{"formula": "Ag2AlBS4", "sg": "I-4", "xc": "an optimally tuned hybrid (PBE-based)", "tuned fraction of short-range exact exchange [%]": 29.3, "spatial spread of the Wannier orbital on which the hybrid functional is tuned [Å²]": 2.14}